Computed values

Q: What does r²SCAN give for B1 Co1 Mo1 (space group Pnma)?
A: The −ε1/ε2 at 250 nm is 0.15, the reflectivity R(λ = 250 nm) is 51 %, the visible light transmittance of a film 10 nm thick is 14 %, the reflectance difference between polarizations at 250 nm is 5 points and the intermediate-to-maximum principal plasma frequency ratio is 0.81.